Within r2SCAN+U shifted to the HSE06 gap, Rb2KNi2F7 [I4/mmm] is found to have a refractive index extrapolated to infinite wavelength of 1.51, a high-frequency dielectric constant of 2.27, a 589 nm refractive index of 1.52, an optical anisotropy Δn in the long-wavelength limit of 0.002, a Δn at 589 nm of 0.002 and an Abbe number of 74.
Within r2SCAN+U, MnGaTaO6 (manganese gallium tantalum oxide) [P4_2nm] (at a temperature of 600 K) is found to have an a-axis lattice thermal conductivity of 4.8 W/m-K, a κ_L,b of 4.8 W/m-K and a κ_ph ∥ c of 5.0 W/m-K.
Within r²SCAN, vacancy-ordered double perovskite PdK2Cl6 [Fm-3m] is found to have a frequency of the strongest IR mode of 344 1/cm, an IR intensity of the most intense mode of 364 km/mol, a total IR intensity of 648 km/mol and a highest longitudinal-optic (LO) polar mode frequency of 355 1/cm.
MgCo2V2O8 [C2/m] was studied in r2SCAN+U and HSE06, where its frequency of the strongest IR mode equals 670 1/cm, its IR intensity of the most intense mode equals 2540 km/mol, its total IR intensity equals 9970 km/mol and its highest longitudinal-optic (LO) polar mode frequency equals 922 1/cm.
Within r²SCAN, CsRb2NpF8 (cesium rubidium neptunium fluoride) [I-4m2] is found to have a Np–F nearest-neighbor distance of 2.19 Å, a Rb–F nearest-neighbor distance of 2.88 Å and a Cs–F nearest-neighbor distance of 2.93 Å.
Within rigid-ion Morse (force field), Sn3SiO8 [Immm] is found to have a frequency of the lowest Γ-point optical mode (negative values denote imaginary frequencies) of 130.6 1/cm.
Within r²SCAN, intermetallic NiPdCu6 [P4/mmm] is found to have a product of resistivity and electron mean free path along the least favourable axis of 8.67 ×10⁻¹⁶ Ω m².
Within r2SCAN+rVV10 with HSE06 band edges, Cu (110) on IrF3 (01-12), fit 3 (remark: this method failed a lab check: a barrier's change between two metals on one substrate) is found to have an n-type barrier height of 2.34 eV and a p-type barrier height of 0.890 eV.